Computed values

Formula; Space group; Functional; Result
CInTiZr; P-6m2, hexagonal; r2SCAN meta-GGA; unit cell volume (8 atoms) 134.0 Å³
Sc8OsAu2; C2/m; r2SCANh; "cell volume (Z = 2) 464.2 Å³; volume per atom 21.10 Å³"